{"compound": "TiRuRhZn", "space_group": "P4mm", "method": "r2SCAN", "real part of the dielectric function at 633 nm": 9.5, "absorptive part ε2 of the complex permittivity for 633 nm light": 27}
{"compound": "NiO9P2TiZn", "space_group": "Pnma, no. 62", "method": "r²SCAN+U", "atomic volume [Å^3/atom]": 11.7}
{"compound": "Sr2MnTiO6", "space_group": "Fm-3m", "system": "at 300 K", "method": "r²SCAN+U", "50% quantile of the κL-weighted phonon frequency distribution [cm-1]": 138, "90% quantile of the κL-weighted phonon frequency distribution [cm-1]": 360}
{"compound": "Al2B2Cr3", "space_group": "Cmmm, no. 65", "method": "r2SCAN", "atomic volume [Å^3/atom]": 10.8}
{"compound": "Cu3Pd4V2", "space_group": "C2/m, no. 12", "method": "r2SCAN", "atomic volume [Å^3/atom]": 13.6}
{"compound": "Y2Cl3", "space_group": "C2/m", "system": "at 600 K", "method": "r²SCAN+rVV10", "frequency at 50% cumulative lattice thermal conductivity for 100 nm grains [cm-1]": 69, "frequency at 90% cumulative lattice thermal conductivity for 100 nm grains [cm-1]": 129}
{"compound": "CuFrSe3U", "space_group": "Cmcm, no. 63", "method": "r²SCAN+rVV10", "valence band edge splitting ΔEv between spin channels [eV]": 0.56, "width of the fully spin-polarized energy window above the CBM [eV]": 0.98}
{"compound": "Sr2RhPtZn", "space_group": "Imm2", "method": "r2SCAN", "electron occupation of the 4d subshell per rhodium atom": 8.9, "occupied Rh 4d band center relative to the Fermi level [eV]": -1.72, "electron occupation of the 5d subshell per platinum atom": 9.4, "occupied Pt 5d band center relative to the Fermi level [eV]": -2.96, "electron occupation of the 3d subshell per zinc atom": 10, "occupied Zn 3d band center relative to the Fermi level [eV]": -7.18}